Simulation summary

We ran r2SCAN+rVV10 on ZrO₂(110) [Fm-3m] (distorted by relaxation)/TiN(100) [Fm-3m] (remark: this method missed its lab check) and found that its out-of-plane high-frequency dielectric constant of the film is 5.32.
We ran r2SCAN+rVV10 on Fm-3m BaF2(110) on P42/mnm RuO2(100) (remark: this method missed its lab check) and found that its out-of-plane high-frequency dielectric constant of the film is 2.30.
We ran r2SCAN+rVV10 on amorphous SiO2 on 3C-SiC(001), slab 3 of 3 (remark: not checked against measurements) and found that its out-of-plane high-frequency dielectric constant of the film is 2.20.
We ran r2SCAN+rVV10 on Pn-3m SiC2N4(100), distorted by relaxation, on P42/mnm MoO2(001) (remark: carriers leaked into the film; this method missed its lab check) and found that its out-of-plane high-frequency dielectric constant of the film is 2.39.
We ran r2SCAN+rVV10 on SrHfO₃(010) [Pnma]/SrRuO₃(010) [Pnma] (remark: this method missed its lab check) and found that its out-of-plane high-frequency dielectric constant of the film is 4.09.